When In2SeS [P-6m2] (ε_biax = -1.6% in the (0001) plane) is calculated with PBE+D3(BJ), the hole mass (harmonic mean over directions) is 0.243 m_e, the energy relative to the unstrained cell is 4.381 meV/atom and the mean in-plane stress, positive in tension is -1.424 GPa.